Computed values

| Formula | Symmetry | System | Method | Sn isomer shift δ (vs. CaSnO$_3$ or SnO$_2$) [mm/s] | QS(Sn) [mm/s] | Electric field gradient V$_{zz}$ at Sn [×10²¹ V/m²] | η$_Q$(Sn) |
|---|---|---|---|---|---|---|---|
| zirconium tin oxide Zr$_5$Sn$_3$O | P6$_3$/mcm | 119Sn Mössbauer spectroscopy | r2SCAN | 1.68 | 1.33 | -14.1 | 0.94 |